Task: estimate the r2SCAN+rVV10 result for a neutral P vacancy defect (6-fold site) in MnCo<sub>6</sub>P<sub>4</sub> in #187 (33-atom cell).
Answer: electronic density of states near the Fermi level (within about 0.4 eV) 0.451 states/eV per atom, electron spin polarization in an energy window around E<sub>F</sub> -23.11 %, net spin magnetisation per cell 19.51 Bohr magnetons and maximum atom-resolved spin moment 3.996 Bohr magnetons

Q: What does DFT-PBEsol give for Zn2In3GaO8 in R-3m?
A: The compression modulus is 155 GPa.

Task: estimate the rev-vdW-DF2 result for CO2 in Fm-3m.
Answer: electronic density of states near the Fermi level (within about 0.4 eV) 0.695 states/eV per atom and ΔE relative to R-3c 3434 meV atom⁻¹

Q: What does r2SCAN+rVV10 give for AgBSe2 in P-1?
A: The B/G ratio is 1.88, the longitudinal speed of sound is 2.48 km/s, the transverse sound velocity is 1.39 km/s, the average sound velocity is 1.54 km/s, the Debye characteristic temperature is 159 K and the κ<sub>min</sub> is 0.35 W m⁻¹ K⁻¹.

Q: What does DFT-r2SCAN give for HfRhCuIn in F-43m?
A: The elastic constant C<sub>11</sub> is 195 GPa, the elastic constant C<sub>12</sub> is 144 GPa and the elastic constant C<sub>44</sub> is 72.2 GPa.

Task: estimate the DFT-r2SCAN result for Ni<sub>6</sub>AuZnN<sub>2</sub> in #225.
Answer: elastic constant C<sub>11</sub> 356 GPa, elastic constant C<sub>12</sub> 157 GPa and elastic constant C<sub>44</sub> 48.5 GPa

Task: estimate the r2SCAN+D4 result for BiGeSe<sub>2</sub>I in #186.
Answer: net magnetization 0.00 μB per atom

Q: What does r2SCAN with spin–orbit coupling give for Fe<sub>2</sub>CoRh in #123?
A: The magnetic hardness parameter √(K/(μ₀M_s²)) is 0.15, the theoretical maximum energy product is 158 kJ/m³ and the spin magnetization is 2.16 T.

Q: What does DFT-r2SCAN give for Ca<sub>2</sub>Ni<sub>16</sub>Ga in #160?
A: The Fermi-level density of states is 1.02 per eV per atom.

Task: estimate the PBEsol+DMFT result for CoFe<sub>3</sub>PdNi<sub>3</sub> in #44.
Answer: largest screened d-shell local moment in the paramagnetic phase 2.440 Bohr magnetons and max. instantaneous d moment 2.695 Bohr magnetons

Task: estimate the DFT-r2SCAN result for SrLa<sub>5</sub>Ag<sub>6</sub> in #65.
Answer: elastic constant C<sub>44</sub> 21.7 GPa, elastic constant C<sub>55</sub> 22.0 GPa and elastic constant C<sub>66</sub> 14.3 GPa

Task: estimate the DFT-r2SCAN result for NbVAs<sub>2</sub> in #62.
Answer: Fermi-level density of states 0.12 per eV per atom